tetragonal magnesium acetylide (MgC$_2$) (P4$_2$/mnm) by DFT (r2SCAN) => single-crystal elastic constant C11 136 GPa, single-crystal elastic constant C12 118 GPa, single-crystal elastic constant C13 38.7 GPa, single-crystal elastic constant C33 115 GPa, single-crystal elastic constant C44 16.5 GPa, single-crystal elastic constant C66 101 GPa
cubic YRh$_4$Ag (F$\bar{4}$3m) by DFT (r2SCAN) => single-crystal elastic constant C11 239 GPa, single-crystal elastic constant C12 143 GPa, single-crystal elastic constant C44 73.9 GPa
Y2NiRuGa4 (Amm2) by DFT (r2SCAN) => single-crystal elastic constant C11 139 GPa, single-crystal elastic constant C12 113 GPa, single-crystal elastic constant C13 58.1 GPa, single-crystal elastic constant C22 175 GPa, single-crystal elastic constant C23 76.7 GPa, single-crystal elastic constant C33 121 GPa
C4H12N14O2 (P21/c) by r2SCAN+rVV10 => single-crystal elastic constant C44 14.9 GPa, single-crystal elastic constant C55 3.9 GPa, single-crystal elastic constant C66 3.4 GPa, single-crystal elastic constant C15 -0.4 GPa, single-crystal elastic constant C25 2.2 GPa, single-crystal elastic constant C35 3.0 GPa
orthorhombic HoPS (Pnma) by DFT (r2SCAN) => single-crystal elastic constant C44 47.3 GPa, single-crystal elastic constant C55 48.0 GPa, single-crystal elastic constant C66 51.2 GPa
Fe6Al5 (C2/m) by DFT (r2SCAN) => single-crystal elastic constant C44 84.8 GPa, single-crystal elastic constant C55 81.9 GPa, single-crystal elastic constant C66 80.1 GPa, single-crystal elastic constant C15 3.7 GPa, single-crystal elastic constant C25 1.4 GPa, single-crystal elastic constant C35 -10.3 GPa
orthorhombic Y$_3$CP (Cmcm) by DFT (r2SCAN) => single-crystal elastic constant C44 47.1 GPa, single-crystal elastic constant C55 63.7 GPa, single-crystal elastic constant C66 74.2 GPa
triclinic BaIrO$_4$ (P$\bar{1}$) by DFT (r2SCAN) => single-crystal elastic constant C44 29.1 GPa, single-crystal elastic constant C55 18.1 GPa, single-crystal elastic constant C66 28.2 GPa, single-crystal elastic constant C14 2.8 GPa, single-crystal elastic constant C15 -2.4 GPa, single-crystal elastic constant C16 2.0 GPa